We ran r²SCAN+rVV10 on Au$_3$TaTe$_4$ [P$\bar{4}$3m] and found that its electron density-of-states effective mass is 6.6 m_e, its N$_c$ at 300 K is 4.2e+20 per cm³, its energy difference between the first and second conduction bands is 0.13 eV, its m$_h$* is 0.46 m_e, its density-of-states mass m$_d$* for holes is 0.92 m_e and its valence band effective density of states N$_v$ at 300 K is 2.2e+19 per cm³.
We ran r²SCAN+rVV10 on Na2H2P2O6·6H2O [C2/c] and found that its electron effective mass m$_e$* along the b direction is 0.70 m_e, its m$_e$* (⊥ bc) is 0.73 m_e and its c-axis electron effective mass is 1.1 m_e.
When a randomly mixed alloy of (Mn$_x$Ca$_{1-x}$)$_2$SiO$_4$ (x = 0.25) [Pnma] is calculated with r²SCAN+U, the site-averaged size of the atomic-sphere spin moment on manganese is 4.27 Bohr magnetons.
When C$_{26}$H$_8$F$_2$N$_4$S$_4$ [P$\bar{1}$] is calculated with r²SCAN+SOC, the spin splitting ΔE$_{VB}$ is 0.00 meV, the k-linear spin-splitting coefficient of the valence band is 0.00 eV Å, the conduction-electron spin splitting is 0.00 meV and the spin-splitting coefficient α$_{CB}$ is 0.00 eV Å.
When ScSi$_4$B$_{18}$C [C2/m] is calculated with r²SCAN+SOC (remark: The undoped crystal's own electrons and holes change the coefficient by 10 μV/K or more up to 10¹⁸ per cm³ at 900 K, and the second set's often at heavier doping and lower temperature too. Those values hang on the gap, and on giving electrons and holes the same relaxation time. r2SCAN usually makes a gap too narrow), the σ/τ (undoped, best-conducting axis, 600 K) is 0.00021 ×10¹⁸ per Ω m s, the σ/τ (undoped, best-conducting axis, 900 K) is 0.015 ×10¹⁸ per Ω m s, the second-highest principal conductivity over scattering time at 600 K without doping is 0.00019 ×10¹⁸ per Ω m s, the second-highest principal conductivity over scattering time at 900 K without doping is 0.012 ×10¹⁸ per Ω m s, the electrical conductivity divided by relaxation time (undoped, third-best conducting axis, 600 K) is 0.00012 ×10¹⁸ per Ω m s and the electrical conductivity divided by relaxation time (undoped, third-best conducting axis, 900 K) is 0.0083 ×10¹⁸ per Ω m s.
When KPbNiF6 [P312] is calculated with r²SCAN+U, the E above hull is 118 meV/atom, the density ρ is 4.45 g/cm^3 and the ΔE$_f$ with SOC is -2.367 eV atom⁻¹.
When MgNi(OH)2Cl2 [P3m1] is calculated with r²SCAN+U+rVV10, the minimum oxygen–hydrogen bond distance d$_{min}$ is 0.97 Å, the minimum magnesium–oxygen bond distance d$_{min}$ is 2.08 Å, the minimum nickel–oxygen bond distance d$_{min}$ is 2.09 Å, the minimum nickel–chlorine bond distance d$_{min}$ is 2.43 Å and the minimum magnesium–chlorine bond distance d$_{min}$ is 2.51 Å.
We ran DFT (r2SCAN) on Cu$_2$WO$_5$ [C2/m] and found that its enthalpy of formation is -1.47 eV atom⁻¹.
We ran r²SCAN with HSE06's shift on a-In–Si–Ga–O (33.5 at.% In, 3.1 at.% Si, 2.8 at.% Ga and 60.6 at.% O) (remark: a learned potential made the glass) and found that its refractive index (633 nm) is 2.088.
When Ni2AgGa2 [P4/mbm] is calculated with DFT (r2SCAN), the unscreened Drude ħω_p is 5.20 eV, the minimum unscreened plasma energy over polarizations is 4.94 eV, the ħω of the lowest plasmon is 14.11 eV, the solar-weighted absorptance of an optically thick sample is 44 %, the luminous transmittance of a 10 nm thick film is 23 % and the bandwidth of hyperbolic dispersion is 0.00 eV.
When CaEuAu$_2$Bi$_2$ [P3m1] is calculated with r²SCAN+rVV10, the occupied Bi 6s band center relative to the Fermi level is -11.83 eV, the Bi 6p electron count per atom (filled states) is 3.9 and the occupied Bi 6p band center relative to the Fermi level is -3.31 eV.
We ran hybrid DFT (HSE06) on the (Al$_{Ga}$–In$_{Ga}$) defect complex in β-Ga$_2$O$_3$ [C2/m] and found that its magnetic moment (q = 0) is 0 Bohr magnetons.
We ran DFT (r2SCAN) on ScMn2B4 [Immm] and found that its Re ε$_r$ at 633 nm wavelength is 0.59 and its dielectric loss factor ε″ at 633 nm wavelength is 24.
When HgCdSeTe [R3m] is calculated with DFT (r2SCAN), the computed energy gap is 0.00 eV.
We ran MACE-MPA-0 (machine-learned potential) on In6GaAs2Sb5 [R3m] (remark: without LO-TO splitting) and found that its highest optical phonon frequency at Γ is 209 1/cm.
We ran DFT (r2SCAN) on CaLa$_2$Pt$_2$ [P4/mbm] and found that its Ca 3d partial density of states at the Fermi level per eV per Ca atom is 0.52, its La 5d partial density of states at the Fermi level per eV per La atom is 1.01, its La 4f partial density of states at the Fermi level per eV per La atom is 0.12 and its Pt 5d partial density of states at the Fermi level per eV per Pt atom is 0.12.
When the (10$\bar{1}$1) facet of Mg$_2$CdO$_3$ [P$\bar{3}$m1] (terminated by half a layer of O, with Mg, O and Mg beneath, from the bulk band edges) is calculated with DFT (r2SCAN), the E$_{vac}$ − E$_{CBM}$ is 3.10 eV.
We ran DFT (r2SCAN) on Y$_2$RhZn$_6$ [P$\bar{3}$m1] and found that its worst-axis ρ$_{0λ}$ is 16.2 ×10⁻¹⁶ Ω m².
When Ho2Al3Ge4 [Cmce] is calculated with DFT (r2SCAN), the mean atomic volume is 19.0 Å3/atom.
When the (010) facet of Cs$_2$Cd$_2$OSe$_2$ [C2/m] (film thickness 6.5 Å) is calculated with DFT-PBEsol, the E$_{vac}$ − E$_{CBM}$ is 2.76 eV.
When K$_2$ZrI$_2$Br$_4$ [C2/m] is calculated with r²SCAN+rVV10, the K-site V$_{zz}$ is -0.197 ×10²¹ V/m², the η$_Q$(K) is 0.93, the modulus of the potassium nuclear quadrupole coupling e²Qq/h is 0.287 MHz, the highest ν$_{NQR}$(K) is 0.163 MHz, the Zr-site V$_{zz}$ is 3.72 ×10²¹ V/m² and the η$_Q$(Zr) is 0.17.
When the (101) facet of Fe$_3$Co$_4$Si [I4/mmm] (Fe-terminated, with Co, Fe, Co and Fe beneath) is calculated with DFT (r2SCAN), the E$_{vac}$ − E$_F$ is 4.28 eV.
We ran DFT (r2SCAN) on the (110) facet of G-phase Ti$_6$Ni$_7$Al$_{16}$ (Ti$_2$Al$_2$-terminated, with 2 Al beneath and, on the other side, Ti$_2$Ni$_3$Al$_8$-terminated, with Ti$_2$Al$_2$ beneath) and found that its mean E$_{surf}$ is 1.93 J/m^2 and its azimuthally averaged mean surface stress (tensile > 0) is 2.4 N/m.
We ran DFT (r2SCAN) on the La 3d core level of La$_2$SiO$_5$ [C2/c] (reference: fcc lanthanum, in space group 225) and found that its ΔBE (initial-state contribution) is -3.66 eV.